Q: What does DFT (r2SCAN) give for Cr1 Fe1 Si1 V1 in F-43m?
A: The Curie temperature is 623 K, the magnetic transition temperature (MFA) is 876 K, the Curie-Weiss temperature θ_CW is -1060 K and the spin wave (SW) bandwidth W_SW is 851 meV.

Task: estimate the r²SCAN+rVV10 result for SrPaCl6 in C2/m.
Answer: effective density of states in the valence band at 300 K 2.5e+21 cm⁻³, energy offset ΔE to the next same-spin valence band 2.95 eV and splitting between the highest spin-up and highest spin-down valence states 2.97 eV

Task: estimate the DFT (r2SCAN) result for Ir1 O6 Pt1 Sr2 in C2/m.
Answer: density-of-states mass of conduction electrons 13 mₑ, effective DOS N_c (T = 300 K) 1.1e+21 cm⁻³, gap to the next-higher conduction band in the same spin channel 0.00 eV, m_h 1.5 mₑ, DOS effective mass m*_DOS (holes) 2.5 mₑ and effective density of states in the valence band at 300 K 1e+20 cm⁻³

Q: What does DFT (r2SCAN) give for Bi1 Ca1 O3 in R3 (absolute temperature 600 K)?
A: The intragranular κ_lat along the a axis (grain size 100 nm) is 1.8 W m-1 K-1, the κ_L along b in a single 100 nm grain is 1.8 W m-1 K-1 and the lattice contribution to the thermal conductivity along c within one grain of size 100 nm is 1.4 W m-1 K-1.

Q: What does DFT (r2SCAN) give for Cr3 Ru1 V4 in Pmmm?
A: The magnetic moment is 0.2 μ_B/atom.

Q: What does r²SCAN+D3(BJ) give for InBiSe in P21/m?
A: The ⟨d⟩ from the In site to its 4 NNs is 2.730 angstrom.

Q: What does r²SCAN+rVV10 give for Nb(110) [Im-3m] deposited on ScAl3(110) [Pm-3m]?
A: The work of separation per unit area is 3.31 J/m2, the shortest distance across the interface is 2.59 angstrom and the contact potential difference Φ(Nb) − Φ(ScAl3) is 0.565 eV.

Q: What does DFT (r2SCAN) give for the (017) surface plane of Al4 Mn3 in Immm?
A: The surface energy σ is 1.5 J/m2.

Q: What does DFT (r2SCAN) give for Ge1 Pb1 S1 Te1 in Cm?
A: The lowest optical-branch frequency at the BZ center (negative for an imaginary mode) is -45.83 cm⁻¹.

Q: What does r²SCAN+rVV10 with HSE06 band edges give for interstitial O (O_i) in I4 O12 Sn1 in P-1?
A: The zero-phonon line for electron capture in charge state +1 is 2.47 eV, the relaxation energy for electron capture in charge state +1 is 1.15 eV, the E_em (radiative e⁻ capture, initial charge +1) is 1.33 eV and the emission bandwidth at 300 K for electron capture by a center of charge +1 is 0.70 eV.

Q: What does r²SCAN+U give for C2 Ca1 O6 V1 in R-3 (absolute temperature 600 K)?
A: The cubic anharmonic force as a percentage of the harmonic force at classical thermal displacements is 18, the 4ph percentage of the scattering rate of heat-carrying modes is 23 and the percentage of lattice thermal conductivity from wave-like tunnelling is 16.

Q: What does DFT (r2SCAN) give for Al1 Au1 Ti2 in P4/mmm?
A: The plasma energy is 4.75 eV, the RMS Fermi velocity is 5.25 ×10⁵ m/s, the electrical resistivity times electron MFP is 12.4 ×10⁻¹⁶ Ω m², the plasma frequency along the direction where it is lowest is 3.79 eV, the largest principal value of ω_p is 5.17 eV and the ρ × λ (best axis) is 10.9 ×10⁻¹⁶ Ω m².

Q: What does non-SCC DFTB (tight binding) give for 4H-SiC (+1.5% [0001]/[1-100] shear strain)?
A: The lowest optical-branch frequency at the BZ center (negative for an imaginary mode) is 202.5 cm⁻¹.

Q: What does DFT (r2SCAN) give for Cu2 Ho2 In1 in P4/mbm?
A: The Ho 5d PDOS at E_F (states/eV/Ho atom) is 1.13, the Cu 3d PDOS at E_F (states/eV/Cu atom) is 0.096, the In 5s PDOS at E_F (states/eV/In atom) is 0.022 and the In 5p PDOS at E_F (states/eV/In atom) is 0.53.

Task: estimate the DFT (r2SCAN) result for LiAc2InS5 in Cmc21.
Answer: volume 24 Å³/atom

Q: What does hybrid DFT (HSE06) give for D8m W5Si3 (at 6 GPa)?
A: The density of states within about 0.4 eV of the Fermi energy is 0.423 states/eV per atom.